| Compound | Symmetry | Theory | Result |
|---|---|---|---|
| Mg₂CdWSe₆ | Imm2, orthorhombic | PET-OMAD-S (machine-learned potential) | unit cell volume 588.5 Å³; number of formula units Z 2 |
| LiHfPtTl | F-43m | PET-OMAD-S (machine-learned potential) | unit cell volume (Z = 4) 272.7 Å³ |
| scandium niobate (ScNbO₄) | P4̄m2, tetragonal | DFT-r2SCAN | unit-cell volume (6 atoms) 63.55 Å³ |
| Fe₂PdMn₃Ni₉ | Imm2, orthorhombic | DFT-r2SCAN | unit cell volume 351.1 Å³; number of atoms in the cell 30; volume per atom 11.70 Å³ |